Computed values

Task: estimate the DFT (r2SCAN) result for Rb2LaYO4 [P2/m].
Answer: a-axis length 6.259 angstrom, b-axis length 3.606 angstrom, lattice constant c 6.852 angstrom, density 5.215 g/cm³, average nearest-neighbor distance 2.497 angstrom and conventional-cell β 107.7 deg

Q: What does hybrid DFT (HSE06) give for B incorporated on the Si sublattice (site 6 of 11) in tin silicide (SnSi11) [Pm] (1/22 substitution) (remark: doubtful: it includes the strain energy of another functional's geometry)?
A: The ΔE_sub is 1.18 eV.

Task: estimate the r2SCAN+rVV10 result for Al3ITe3 [Pnma] (T = 300 K).
Answer: frequency at which the normalised accumulated lattice thermal conductivity for 100 nm crystallites reaches 50% 54 1/cm and frequency at which the normalised accumulated lattice thermal conductivity for 100 nm crystallites reaches 90% 98 1/cm

Q: What does DFT (r2SCAN) give for Rh2IrAl8 [Cm]?
A: The N(EF) with SOC is 0.31 per eV per atom and the cohesive energy per atom with spin-orbit coupling (SOC) is 4.80 eV/atom.

Q: What does DFT (r2SCAN) give for RbSb(AsO4)2 [R-3]?
A: The average volume per atom is 16.0 Å³ per atom.

Q: What does r2SCAN+rVV10 give for ordered CdSiAs0.5P1.5 [C2]?
A: The calculated band gap Eg is 1.46 eV.

Q: What does DFT (r2SCAN) give for YbAs [Fm-3m]?
A: The density is 8.54 g/cm³.
In the lab, YbAs (Fm-3m) shows a density of 8520 kg/m³ (NaCl structure, single crystal, X-ray lattice constants).

Q: What does DFT (r2SCAN) give for Zr2ZnAl2 [C2/m]?
A: The σ_abs/V for a small spherical nanoparticle in water at λ = 400–700 nm is 16 μm²/μm³ and the σ_abs/V for a small spherical nanoparticle in water at λ = 700–1350 nm is 5.9 μm²/μm³.